Calculated properties

PET-OMAD-S (machine-learned potential) gives trigonal In4AlBN6 [P3m1, No. 156] a unit-cell volume of 157.4 Å³ and a number of formula units Z of 1.

r2SCAN gives trigonal KSr2NCl2 [P-3m1, No. 164] a unit-cell volume (Z = 1) of 149.6 Å³.

HSE06 gives In6N2AsPSb2 [Cm] a unit-cell volume (Z = 2) of 604.1 Å³ and a volume per atom of 25.17 Å³.

r2SCAN gives tetragonal Pu2Ni2Sn [P4/mbm, No. 127] a unit-cell volume of 198.3 Å³ and a number of atoms in the cell of 10.

r2SCAN predicts that orthorhombic BaCe2O4 [Cmcm, No. 63] has a unit-cell volume (28 atoms) of 494.8 Å³ and a volume per atom of 17.67 Å³.

r2SCAN predicts that RhNiMg2 [P4/mmm] has a unit-cell volume (4 atoms) of 56.85 Å³ and a volume per atom of 14.21 Å³.

r2SCAN predicts that Pd2InBi3 [Amm2] has a unit-cell volume (12 atoms) of 300.1 Å³.

PET-OMAD-S (machine-learned potential) predicts that hexagonal ScH2Cl [P6/mmm, No. 191] has a unit-cell volume of 52.23 Å³, a number of atoms in the cell of 4 and a volume per atom of 13.06 Å³.

PET-OMat-S (machine-learned potential) gives NbNiGe [I4/mmm] a unit-cell volume (Z = 4) of 174.7 Å³.

MACE-MPA-0 (machine-learned potential) gives AgCu2 [P3112] a unit-cell volume (Z = 3) of 127.1 Å³ and a volume per atom of 14.12 Å³.

PBEsol predicts that rock-salt ZrC [Fm-3m] has a unit-cell volume (Z = 4) of 101.5 Å³ and a volume per atom of 12.68 Å³.

HSE06 predicts that trigonal AlB2P2Sb [P3m1, No. 156] has a unit-cell volume (6 atoms) of 99.93 Å³.

PBEsol predicts that hexagonal Mn3N [P6_322, No. 182] has a unit-cell volume (Z = 2) of 75.26 Å³.

PBEsol gives monoclinic FeCo3Si2 [C2/m, No. 12] a unit-cell volume of 126.5 Å³ and a number of atoms in the cell of 12.

r2SCAN gives Sc5Bi4Te [I4/m] a unit-cell volume (20 atoms) of 537.6 Å³.

r2SCAN+rVV10 gives hexagonal CsNb3S6 [P-62m, No. 189] a unit-cell volume of 515.2 Å³, a number of formula units Z of 2 and a volume per atom of 25.76 Å³.

r2SCAN predicts that rhombohedral In5P2AsSb2 [R3m, No. 160] has a unit-cell volume (hexagonal axes) of 899.0 Å³ and a number of formula units Z of 3.

HSE06 predicts that orthorhombic CuInSSe [I2_12_12_1, No. 24] has a unit-cell volume of 370.3 Å³ and a number of formula units Z of 4.

rev-vdW-DF2 gives trigonal ordered Ba0.5Sr0.5ZnSn [P-3m1, No. 164] a unit-cell volume (6 atoms) of 176.5 Å³.

rVV10 predicts that Nb4S3Se5 [P3m1] has a unit-cell volume of 264.1 Å³ and a number of atoms in the cell of 12.

PBEsol predicts that monoclinic Ca5MnSe6 [C2/m, No. 12] has a unit-cell volume of 583.7 Å³ and a number of atoms in the cell of 24.

BEEF-vdW predicts that tetragonal ScRh2Ag [P4/mmm, No. 123] has a unit-cell volume of 65.39 Å³, a number of formula units Z of 1 and a volume per atom of 16.35 Å³.

r2SCANh predicts that LiCo2O4 [P2/m] has a unit-cell volume (Z = 1) of 64.05 Å³.

r2SCAN gives rhombohedral GaScO3 [R32, No. 155] a unit-cell volume (hexagonal axes, Z = 6) of 322.7 Å³.